Simulation summary

V2WOs (Fm-3m) was studied in DFT-r2SCAN, where its energy above hull (E_hull) equals 20 meV per atom, its cohesive energy (E_coh) equals 6.66 eV atom⁻¹, its total density of states (TDOS) at EF equals 0.46 per eV per atom, its Sommerfeld constant without mass enhancement equals 4.28 mJ/(mol K²), its crystallographic density Dx equals 14.19 g/cc and its ΔEf with SOC equals -0.304 eV atom⁻¹.